Task: estimate the hybrid DFT (HSE06) result for B2BiF3O3 (Cm).
Answer: net magnetic moment per formula unit 0.00 μB

Q: What does r²SCAN+rVV10 give for the aluminum rhodium oxide Al3RhO6 (P21/c)?
A: The net magnetic moment per formula unit is 0.00 μB.

Task: estimate the LDA (VWN) result for L12 Pb3U (remark: not the ground state).
Answer: net magnetic moment per formula unit 2.48 μB

Task: estimate the r²SCAN+U+rVV10 result for CrF5 (Pbcm).
Answer: net magnetic moment per formula unit 0.00 μB

Task: estimate the r²SCAN+rVV10 result for BFeO4Pb (Pnma) (remark: in its own antiferromagnetic order).
Answer: net magnetic moment per formula unit 0.00 μB

Q: What does DFT (r2SCAN) give for F2KNbO2 (Ama2)?
A: The net magnetic moment per formula unit is 0.00 μB.

Task: estimate the DFT-PBEsol result for Sr2Pt (Fm-3m).
Answer: net magnetic moment per formula unit 0.00 μB

Q: What does BEEF-vdW give for LiSmPd2P2 (P-3m1) (remark: another spin order may be lower)?
A: The net magnetic moment per formula unit is 5.57 μB.

Q: What does rev-vdW-DF2 give for the cesium lithium gallium phosphide Cs2LiGaP2 (Ibam)?
A: The net magnetic moment per formula unit is 0.00 μB.

Task: estimate the DFT (r2SCAN) result for SrC3H (P-3m1) (remark: the magnetic order is undecided).
Answer: net magnetic moment per formula unit 0.24 μB

Task: estimate the r²SCAN+rVV10 result for arsenopyrite-type RuSSb.
Answer: net magnetic moment per formula unit 0.00 μB

Task: estimate the r²SCAN+U result for the potassium uranium plutonium chloride KUPuCl6 (P-31c).
Answer: net magnetic moment per formula unit 9.0 μB

Q: What does DFT (r2SCAN) give for the Fe-Pt-Ni compound Fe5Pt4Ni (Pmmm)?
A: The net magnetic moment per formula unit is 17.49 μB.

Q: What does DFT (r2SCAN) give for Mg2ScO2N (I4/mmm)?
A: The net magnetic moment per formula unit is 0.00 μB.

Q: What does r²SCAN+rVV10 give for the bismuth gold oxide BiAuO3 (Pnma)?
A: The net magnetic moment per formula unit is 0.00 μB.

Q: What does DFT (r2SCAN) give for the lutetium scandium nickel carbide Lu2ScNiC4 (Immm)?
A: The net magnetic moment per formula unit is 0.00 μB.

Task: estimate the DFT (r2SCAN) result for the cobalt germanide Co5Ge (P4/mmm).
Answer: net magnetic moment per formula unit 8.5 μB

Q: What does DFT (r2SCAN) give for the potassium nickel arsenide K2NiAs2 (Cmcm)?
A: The net magnetic moment per formula unit is 0.00 μB.

Task: estimate the r²SCAN+rVV10 result for ClGeI2Tl (Pm).
Answer: net magnetic moment per formula unit 0.00 μB

Task: estimate the DFT (r2SCAN) result for the niobium gallium nitride Nb2GaN (Cmcm).
Answer: net magnetic moment per formula unit 0.00 μB

Q: What does WC give for the Co-Fe compound Co3Fe (Pm-3m)?
A: The net magnetic moment per formula unit is 7.25 μB.

Task: estimate the DFT (r2SCAN) result for the bismuth iron oxide BiFe7O12 (Cm) (remark: another spin order may be lower).
Answer: net magnetic moment per formula unit 5.0 μB

Task: estimate the DFT (r2SCAN) result for the Fe-Co-Ni compound Fe2Co5Ni3 (P3m1) (remark: another spin order may be lower).
Answer: net magnetic moment per formula unit 16.78 μB

Task: estimate the r²SCAN+rVV10 result for Y2InAl2 (Cmmm).
Answer: net magnetic moment per formula unit 0.00 μB